DFT results

Within r2SCAN with HSE06 band edges, NiP3 on Si(110) (remark: this method failed its lab check) is found to have an n-type Schottky barrier of 0.27 eV and a p-type Schottky barrier of 0.85 eV.